| Formula | Symmetry | Method | Remark | Result |
|---|---|---|---|---|
| Sr-Cu-Ga-Al compound SrCuGa2Al | I-4m2 | DFT-PBEsol | - | unit cell volume (Z = 2) 192.4 Å³ |
| KYMgTe3 | Cmcm | r2SCAN+rVV10 | - | unit cell volume 813.1 Å³; number of atoms in the cell 24 |
| Ta-Al compound TaAl | Immm | DFT-PBEsol | - | unit cell volume (Z = 4) 136.4 Å³; volume per atom 17.05 Å³ |
| AgCdI3 | C2/m | DFT-PBEsol | - | unit cell volume 690.5 Å³; number of atoms in the cell 20 |
| MgRbSF | P3m1 | DFT-r2SCAN | - | unit cell volume (4 atoms) 93.92 Å³; volume per atom 23.48 Å³ |
| CuMnVO4 | Cmcm | r2SCAN+U | - | unit cell volume (28 atoms) 324.0 Å³ |
| Eu2Y2Se5 | C2/m | DFT-r2SCAN | - | unit cell volume (18 atoms) 532.6 Å³ |
| strontium iridium arsenide (SrIrAs) | P2_13 | r2SCAN+rVV10 | - | unit cell volume 276.5 Å³; number of formula units Z 4 |
| MnCaSe2O8 | C2/m | DFT-PBEsol | - | unit cell volume (24 atoms) 336.2 Å³; volume per atom 14.01 Å³ |
| manganese chromate | Cmcm | r2SCAN+U | - | unit cell volume 303.8 Å³; number of atoms in the cell 24; volume per atom 12.66 Å³ |
| Cr-Mn-Ir-Ga compound CrMnIr4Ga2 | P4/mmm | DFT-r2SCAN | - | unit cell volume 110.6 Å³; number of atoms in the cell 8; volume per atom 13.82 Å³ |
| Y-Fe-Ga compound YFeGa4 | P2_1/m | DFT-r2SCAN | - | unit cell volume 206.8 Å³; number of formula units Z 2 |
| Ga4PAs2Sb | Pmm2 | DFT-r2SCAN | - | unit cell volume (8 atoms) 187.8 Å³ |
| molybdenum platinum silicide (MoPt2Si3) | Pmc2_1 | DFT-r2SCAN | - | unit cell volume (12 atoms) 176.8 Å³; volume per atom 14.74 Å³ |
| cadmium zinc gallium nitride (Cd4ZnGaN2) | P-6m2 | DFT-r2SCAN | - | unit cell volume (8 atoms) 136.4 Å³ |
| Li2AuGa | F-43m | DFT-r2SCAN | - | unit cell volume 235.0 Å³; number of atoms in the cell 16 |
| gold tin antimonide (AuSnSb) | P-43m | PET-OMAD-S (machine-learned potential) | - | unit cell volume 305.0 Å³; number of atoms in the cell 12 |
| Rh-Ni-Cu compound RhNi3Cu4 | I4/mmm | DFT-r2SCAN | doubtful | unit cell volume 182.8 Å³; number of atoms in the cell 16 |
| zirconium molybdenum germanide (Zr3Mo2Ge3) | P6_3/mcm | DFT-r2SCAN | - | unit cell volume 283.8 Å³; number of formula units Z 2 |
| KCsO8Cl2 | R-3m | SevenNet-l3i5 (machine-learned potential) | - | unit cell volume (hexagonal axes) 671.4 Å³; number of atoms in the cell 36 |
| Li2FeF4 | C2 | r2SCAN+U | - | unit cell volume 1492 Å³; number of formula units Z 20 |
| europium(II) sulfate | I4_1/amd | DFT-r2SCAN | - | unit cell volume (24 atoms) 335.0 Å³ |
| sodium lithium fluoride (Na3LiF4) | Pm-3m | r2SCAN+rVV10 | - | unit cell volume 89.17 Å³; number of formula units Z 1 |
| Bi2Zn3S2Cl8 | C2/m | r2SCAN+D3(BJ) | - | unit cell volume 709.0 Å³; number of atoms in the cell 30 |